First-principles data

Calculations on ScInN₂ [P2/m] with DFT-r2SCAN yield a volume of the conventional unit cell (12 atoms) of 144.1 Å³. With DFT-r2SCAN, we obtain for SrZn₂O₃ [Cmc2₁] a volume of the conventional unit cell of 339.6 Å³ and a number of formula units Z of 4.